First-principles data

formula	symmetry	system	theory	median free path (heat carriers) [nm]	median speed (heat carriers) [km/s]	median lifetime (heat carriers) [ps]
BiCd<sub>2</sub>O<sub>6</sub>Sb	R3, rhombohedral	temperature: 300 K	r²SCAN	37	2.3	11
Ru<sub>2</sub>Si	Pnma, orthorhombic	temperature: 300 K	r²SCAN	32	3.0	8.6
Cu<sub>2</sub>S<sub>5</sub>Sr<sub>2</sub>U	C2/m, monoclinic	temperature: 300 K	r²SCAN	28	2.2	12
Bi<sub>2</sub>Hf<sub>3</sub>Ni<sub>4</sub>Sb<sub>2</sub>	I-42m, tetragonal	temperature: 600 K	r²SCAN	60	2.2	23
CoFeGe2O6	C2/c	for T = 300 K	r²SCAN+U	51	3.2	13
lithium triniobate	P2<sub>1</sub>/c, monoclinic	temperature: 300 K	r²SCAN	24	3.0	6.6
Ba<sub>2</sub>O<sub>6</sub>SbSc	Fm-3m, cubic	temperature: 600 K	r²SCAN	28	3.2	6.5
Gd<sub>3</sub>MoO<sub>7</sub>	P2<sub>1</sub>2<sub>1</sub>2<sub>1</sub>, orthorhombic	temperature: 300 K	r²SCAN+U	23	2.7	7.9
Fe<sub>4</sub>O<sub>11</sub>Sr<sub>4</sub>	Cmmm, orthorhombic	temperature: 600 K	r²SCAN+U	4.4	3.0	1.4
YbAl2S4	Cccm	at 300 K	r²SCAN	10	2.5	3.6
CoO<sub>4</sub>PdZn	Imma, orthorhombic	temperature: 300 K	r²SCAN+U	130	3.1	38
tetragonal bismuth chloride oxide	P4/nmm, tetragonal	temperature: 300 K	r²SCAN+rVV10	13	1.9	7.4
MnO<sub>8</sub>P<sub>2</sub>Ti	P2<sub>1</sub>/m, monoclinic	temperature: 300 K	r²SCAN+U	36	3.2	9.7
PtS2	R-3m	at 300 K	r²SCAN+rVV10	220	3.0	53
B<sub>6</sub>CaO<sub>18</sub>Sr<sub>6</sub>Zr	R-3, rhombohedral	temperature: 300 K	r²SCAN	8.7	2.7	3.5
M-type GdTaO4	C2/c	at 300 K	r²SCAN	25	2.7	8.0
ordered Hf<sub>0.5</sub>Zr<sub>0.5</sub>Se<sub>0.5</sub>S<sub>2.5</sub>	Pm, monoclinic	temperature: 600 K	r²SCAN+rVV10	32	2.4	11
Li2Ba2US5	C2/m	at 300 K	r²SCAN	34	2.0	16
lithium orthothioborate	Pnma, orthorhombic	temperature: 300 K	r²SCAN	30	2.5	11
L12 Fe<sub>3</sub>Ge	-	temperature: 600 K	r²SCAN	4.6	2.6	1.8
potassium yttrium polyphosphate	C2/c, monoclinic	temperature: 600 K	r²SCAN	1.7	2.4	0.79
monoclinic silicon arsenide	C2/m, monoclinic	temperature: 300 K	r²SCAN+rVV10	140	2.5	47
AgBiO2	P21/m	at 300 K	r²SCAN+rVV10	43	1.9	21
iron thioindate	I-42m, tetragonal	temperature: 600 K	r²SCAN+rVV10	42	2.3	16